Computed values

1. monoclinic LiAgAl2Te3Se (space group Cm, no. 8): DFT-r2SCAN cell volume V (Z = 2) 454.9 Å³, volume per atom 28.43 Å³
2. monoclinic Ag4AlIn3Se8 (space group C2, no. 5): DFT-r2SCAN cell volume V 868.8 Å³, number of formula units Z 2
3. orthorhombic CsAlH2 (space group Cmcm, no. 63): DFT-HSE06 cell volume V 384.3 Å³, number of formula units Z 4
4. FeAlN2 (space group Pna21): DFT-r2SCAN cell volume V 173.9 Å³, number of formula units Z 4